Simulation summary

orthorhombic GeTe (Pnma) | r2SCAN + SOC (remark: The undoped crystal's own electrons and holes change the coefficient by 10 μV/K or more up to 10¹⁹ per cm³ at 600 K and up to 10²⁰ at 900 K, and the second set's often at heavier doping and lower temperature too. Those values, of which some even have their sign reversed, hang on the gap, and on giving electrons and holes the same relaxation time. r2SCAN usually makes a gap too narrow. HSE06 gives these bands a gap of 0.48 eV) | intrinsic Seebeck coefficient along the a axis at 300 K -570 μV/K | intrinsic Seebeck coefficient along the a axis at 600 K -387 μV/K | intrinsic Seebeck coefficient along the a axis at 900 K -320 μV/K | Seebeck coefficient Sb of the undoped material at 300 K 419 μV/K | Seebeck coefficient Sb of the undoped material at 600 K 304 μV/K | Seebeck coefficient Sb of the undoped material at 900 K 260 μV/K
melt-quenched amorphous (TiO2)0.39(SiO2)0.37(HfO2)0.24 | r2SCAN+rVV10 (remark: a learned potential made the glass) | average Z*(Hf) 4.96 e | average Z*(O) -2.16 e | average Z*(Si) 3.74 e | average Z*(Ti) 4.51 e
monoclinic Rb3KNa2Br6 (C2/m) | HSE06 hybrid DFT | calculated lowest direct bandgap 5.39 eV | calculated energy gap including spin-orbit interaction 5.22 eV | calculated minimum direct band gap with spin-orbit coupling 5.22 eV
tetragonal Al2SiS (I-42d) | r2SCAN meta-GGA | maximum longitudinal piezoelectric coefficient e33* 0.19 C/m² | highest longitudinal piezoelectric charge constant d 1.9 pC/N | largest piezoelectric shear constant d 3.8 pC/N | absolute hydrostatic piezoelectric constant dh 0.0 pC/N | longitudinal piezoelectric g constant maximised over direction 17.8 mV m/N | highest electromechanical coupling constant K² (thickness mode) 0.2 %
SrTiH4 (R-3m) | PET-MAD-S 1.6 (machine-learned potential) (remark: without LO-TO splitting) | highest Γ-point phonon frequency 1368 cm-1
C11H12O4 (P-1) | r2SCAN+rVV10 shifted to the HSE06 gap | threshold energy for direct absorption of 1 per micrometer 4.30 eV | calculated blueshift of the absorption onset from the bandgap 0.06 eV | threshold energy for direct absorption of 10 per micrometer 4.30 eV | direct absorption coefficient at 589 nm 0.00 per μm | ideal solar cell efficiency η (thickness L = 0.5 μm, direct absorption) 0.0 %
Ge2Se3 (R-3m) | SCAN | N(E) within ~0.2 eV of EF 0.435 states/eV per atom
monoclinic Hf6N5 (C2/m) | r2SCAN meta-GGA | density of states at the Fermi energy 0.33 per eV per atom
orthorhombic Y5NbRu6 (Immm) | r2SCAN meta-GGA | imaginary part of the dielectric constant due to interband transitions at 0.5 eV 39 | imaginary part of the dielectric constant due to interband transitions at 0.75 eV 20 | imaginary part of the dielectric constant due to interband transitions at 1 eV 13 | imaginary part of the dielectric constant due to interband transitions at 1.25 eV 17 | imaginary part of the dielectric constant due to interband transitions at 1.5 eV 16 | imaginary part of the dielectric constant due to interband transitions at 2 eV 17
orthorhombic In5MnPt6 (Immm) | DFT (PBEsol) | net magnetic moment μ 0.3 Bohr magnetons per atom
trigonal TlBaScCl6 (P-31c) | r2SCAN+rVV10 | E_above_hull 71 meV/atom | cohesive energy 4.19 eV atom⁻¹ | theoretical density 3.50 g/cm^3 | E_form (SOC) -2.321 eV atom⁻¹
monoclinic C3H5LiO4 (P21/c) | r2SCAN + SOC | spin splitting of the valence band 0.00 meV | linear spin-splitting coefficient for holes 0.00 eV Å | conduction-electron spin splitting 0.00 meV | conduction-band spin-splitting coefficient α 0.00 eV Å
zircon-type HfSiO4 (I41/amd), migration of the C_O–Va_O pair, q=0 | r2SCAN meta-GGA (remark: In r2SCAN a form with the empty site further from the guest, or the host further rearranged, lies up to 0.8 eV below the lowest compact form) | migration energy (Em) parallel to [1 0 0] 1.94 eV | upper limit of the migration energy for three-dimensional diffusion 2.22 eV
amorphous SiO0.8N0.8 on 4H-SiC | r2SCAN meta-GGA (remark: a learned potential made the glass) | volumetric mass density of the gate dielectric 2.49 g/cm^3 | optical permittivity of the dielectric 2.88
tetragonal La4Ir8Si7Ge (I-42m) | DFT (PBEsol) | atomic volume 17 Å^3/atom
Ag2Al2TeSe3 (C2), Te vacancy | r2SCAN+rVV10 with HSE06 band edges | ZPL for capture of a valence-band hole (initial charge state -1) 1.53 eV | E_rel (h⁺ capture at q = -1) 0.27 eV | ⟨ħω⟩ (h⁺ capture, initial q = -1) 23 meV | classical barrier for nonradiative hole capture in charge state -1 1.47 eV | PL peak position for radiative hole capture by the -1 charge state 1.26 eV | PL band width W(300 K) for hole capture by the -1 state 0.29 eV